DFT results

Y₄Mn₇Ge₆ [#229]; DFT-r2SCAN; Y 4d electron count per atom (filled states): 2.4; Y 4d-band center vs. EF (occupied states): -2.69 eV; Mn 3d electron count per atom (filled states): 5.5; Mn 3d-band center vs. EF (occupied states): -3.46 eV; Ge 4s electron count per atom (filled states): 1.5; Ge 4s-band center vs. EF (occupied states): -9.05 eV
Nd₂USe₅ [#62]; r²SCAN+rVV10; Nd 5d electron count per atom (filled states): 1.8; U 6d electron count per atom (filled states): 2.4; U 5f electron count per atom (filled states): 2.9; centre of gravity of the occupied U 5f states with respect to the top of the valence band: -0.93 eV; Se 4p electron count per atom (filled states): 4.5; centre of gravity of the occupied Se 4p states with respect to the top of the valence band: -2.93 eV
C₂₂H₂₈CuN₂O₁₀ [#2]; r²SCAN+rVV10; C 2p electron count per atom (filled states): 2.6; centre of gravity of the occupied C 2p states with respect to the top of the valence band: -5.87 eV; O 2p electron count per atom (filled states): 4.5; centre of gravity of the occupied O 2p states with respect to the top of the valence band: -4.42 eV
ZnMnAs2O7 [P21/c]; r²SCAN+U; Zn 3d electron count per atom (filled states): 10; centre of gravity of the occupied Zn 3d states with respect to the top of the valence band: -5.01 eV; Mn 3d electron count per atom (filled states): 5.1; centre of gravity of the occupied Mn 3d states with respect to the top of the valence band: -2.20 eV; As 4s electron count per atom (filled states): 0.5; centre of gravity of the occupied As 4s states with respect to the top of the valence band: -10.11 eV
Cu₆CoF₁₂ [#2]; r²SCAN+U; Cu 3d electron count per atom (filled states): 9.4; Cu 3d-band center vs. EF (occupied states): -3.74 eV; Co 3d electron count per atom (filled states): 7.1; Co 3d-band center vs. EF (occupied states): -3.74 eV; F 2p electron count per atom (filled states): 5.7; F 2p-band center vs. EF (occupied states): -5.89 eV
PdAu₆Zn₅ [#65]; DFT-r2SCAN; Pd 4d electron count per atom (filled states): 9.5; Pd 4d-band center vs. EF (occupied states): -2.71 eV; Au 5d electron count per atom (filled states): 9.8; Au 5d-band center vs. EF (occupied states): -4.95 eV; Zn 3d electron count per atom (filled states): 10; Zn 3d-band center vs. EF (occupied states): -7.78 eV
LaPd₂F₁₁ [#140]; DFT-r2SCAN; La 5d electron count per atom (filled states): 0.8; centre of gravity of the occupied La 5d states with respect to the top of the valence band: -3.72 eV; La 4f electron count per atom (filled states): 0.2; centre of gravity of the occupied La 4f states with respect to the top of the valence band: -2.95 eV; Pd 4d electron count per atom (filled states): 7.5; centre of gravity of the occupied Pd 4d states with respect to the top of the valence band: -3.56 eV
TlInF6 [P-31c]; DFT-r2SCAN; In 5p electron count per atom (filled states): 0.5; centre of gravity of the occupied In 5p states with respect to the top of the valence band: -2.13 eV; F 2p electron count per atom (filled states): 5.6; centre of gravity of the occupied F 2p states with respect to the top of the valence band: -1.18 eV
NbV₅Ru₄ [#123]; DFT-r2SCAN; Nb 4d electron count per atom (filled states): 4.4; Nb 4d-band center vs. EF (occupied states): -2.24 eV; V 3d electron count per atom (filled states): 3.8; V 3d-band center vs. EF (occupied states): -2.43 eV; Ru 4d electron count per atom (filled states): 7.3; Ru 4d-band center vs. EF (occupied states): -3.48 eV
Sc₈RuSn₂ [#71]; DFT-r2SCAN; Sc 3d electron count per atom (filled states): 1.9; Sc 3d-band center vs. EF (occupied states): -1.54 eV; Ru 4d electron count per atom (filled states): 7.5; Ru 4d-band center vs. EF (occupied states): -2.53 eV; Sn 5s electron count per atom (filled states): 1.4; Sn 5s-band center vs. EF (occupied states): -8.10 eV
Eu₂YbCoC₄ [#12]; DFT-r2SCAN; Eu 5d electron count per atom (filled states): 1.5; Eu 5d-band center vs. EF (occupied states): -3.40 eV; Eu 4f electron count per atom (filled states): 6.8; Eu 4f-band center vs. EF (occupied states): -0.38 eV; Yb 5d electron count per atom (filled states): 1.7; Yb 5d-band center vs. EF (occupied states): -3.30 eV
rhombohedral BaBiO₃; DFT-r2SCAN; Ba 5p electron count per atom (filled states): 5.9; centre of gravity of the occupied Ba 5p states with respect to the top of the valence band: -11.96 eV; Bi 6s electron count per atom (filled states): 1.4; centre of gravity of the occupied Bi 6s states with respect to the top of the valence band: -8.94 eV; Bi 6p electron count per atom (filled states): 1.2; centre of gravity of the occupied Bi 6p states with respect to the top of the valence band: -4.73 eV